Calculated properties

r²SCAN gives LiOSbTh (P4/nmm) an atomic volume of 20.1 Å³ per atom. HSE predicts that F3Ti (Cmmm) has a theoretical VBM–CBM gap of 2.43 eV. HSE predicts that a vacancy on the praseodymium sublattice in BaO7Pr2Sc2 (P42/mnm) (remark: further charges may be stable; 4f levels left out) has a (+/3+) CTL above the VBM of 0.34 eV, a (+/3+) CTL below the CBM of 4.83 eV, a (0/+) CTL above the VBM of 1.06 eV, a (0/+) CTL below the CBM of 4.12 eV, a (−/0) CTL above the VBM of 1.41 eV and a (−/0) CTL below the CBM of 3.76 eV. HSE06 + spin-orbit coupling predicts that hole-type charge carriers in BaLi2Si (Pmmn) has a thermoelectric power at 600 K and a carrier density of 1e+18 cm⁻³ of 21 μV/K, a thermoelectric power at 600 K and a carrier density of 1e+19 cm⁻³ of 26 μV/K, a thermoelectric power at 600 K and a carrier density of 1e+20 cm⁻³ of 62 μV/K and a thermoelectric power at 600 K and a carrier density of 1e+21 cm⁻³ of 30 μV/K. HSE predicts that a (100)-oriented surface of FeNbO6Sr2 (Fm-3m) (top layer FeNbO4, then Sr2O2, from the bulk band edges) has a surface ionization potential (IP) of 6.87 eV. r2SCAN+rVV10 predicts that NaP2Sn2 (R-3m) has a density ρ of 4.53 g cm⁻³, an energy above the convex hull of competing phases of -29 meV per atom, an atomization energy per atom of 3.33 eV per atom and a density of states at the Fermi level of 0.27 per eV per atom. r²SCAN predicts that Al23Ni6Y4 (C2/m) has an Y 4d projected DOS at the Fermi level (states/eV per Y atom) of 0.42, a Ni 3d projected DOS at the Fermi level (states/eV per Ni atom) of 0.19 and an Al 3p projected DOS at the Fermi level (states/eV per Al atom) of 0.17. r²SCAN gives CaPd6In6 (Immm) a formation energy per atom of -0.59 eV per atom. N12 gives AsMo (P4/nmm) an in-plane ρλ product of 8.690 10⁻¹⁶ Ω m² and a c-axis resistivity–mean free path product of 11.68 10⁻¹⁶ Ω m². r²SCAN predicts that Ir2RhV3 (P4/mmm) has a magnetization M of 0.31 μB/atom. PET-MAD-S 1.6 (machine-learned potential) predicts that SSe2Y2 (C2/m) has a formation energy per atom of -2.28 eV per atom. r2SCAN + spin-orbit coupling predicts that holes in BaBPO5 (P3121) has a thermoelectric power at 900 K and a carrier density of 1e+18 cm⁻³ of 730 μV/K, a thermoelectric power at 900 K and a carrier density of 1e+19 cm⁻³ of 532 μV/K, a thermoelectric power at 900 K and a carrier density of 1e+20 cm⁻³ of 333 μV/K and a thermoelectric power at 900 K and a carrier density of 1e+21 cm⁻³ of 132 μV/K. r²SCAN predicts that a (11-1)-oriented surface of AsF4KO (P21/c) (top layer F (out of 3 F), then 2 F (out of 3 F) and O, from the bulk band edges) has a surface electron affinity (EA) of 3.67 eV. r2SCAN+U predicts that Ca2NiF6 (P42/mnm) has an electric field gradient (EFG) V_zz at calcium nuclei of 2.33 ×10²¹ V/m², a calcium electric field gradient (EFG) asymmetry parameter of 0.16, a size of the Ca NMR quadrupolar coupling C_Q of 2.30 MHz, a highest zero-field quadrupole resonance frequency of the Ca nuclei of 0.491 MHz, an electric field gradient (EFG) V_zz at nickel nuclei of -0.72 ×10²¹ V/m² and a nickel electric field gradient (EFG) asymmetry parameter of 0.35. r²SCAN predicts that Ga4Ir3NiSr2 (P-4m2) has an elastic stiffness C11 of 161 GPa, an elastic stiffness C12 of 73.1 GPa, an elastic stiffness C13 of 104 GPa, an elastic stiffness C33 of 161 GPa, an elastic stiffness C44 of 42.5 GPa and an elastic stiffness C66 of 34.5 GPa. r²SCAN gives Al2Ga4Y3 (C2/m) a formation energy per atom of -0.69 eV per atom.